First-principles data

## SrCa5O6 (C2/m)
DFT-HSE06 results
conventional cell volume: 344.6 Å³
number of formula units Z: 2

## Sc₂NS (P6₃/mmc)
PET-OMat-S (machine-learned potential) results
unit-cell volume (Z = 2): 116.0 Å³